Calculated properties

Compound, Space group, System, Method, Cell volume per atom [A^3/atom]
monoclinic Tm₂CeO₄, No. 12, -, r2SCAN+U, 14.9
rhombohedral Pb₄SiGe₃, No. 160, -, DFT-r2SCAN, 30.1
orthorhombic Al₅As₃Se₂S, No. 25, -, DFT-HSE06, 23.8
trigonal CdBe₄Te₅, No. 156, -, DFT-HSE06, 24.6
tetragonal AlZn₄Pt₃Sr₂, No. 115, -, DFT-r2SCAN, 19.5
Sr2Al2SiO7, P21, -, r2SCAN+rVV10, 13.4
monoclinic VHfLi₄O₆, No. 5, -, r2SCAN+U, 9.3
orthorhombic Cd₂MgS₃, No. 71, -, PET-OMat-S (machine-learned potential), 19.9
cubic WVNbTi, No. 216, -, DFT-r2SCAN, 16.2
orthorhombic Pt₃ZrSc₂, No. 71, -, SevenNet-l3i5 (machine-learned potential), 19.3
Ta7Mo, Cmmm, -, EAM (force field), 17.7
monoclinic SnHgAg₂STe₃, No. 8, at 2 GPa, DFT-HSE06, 30.0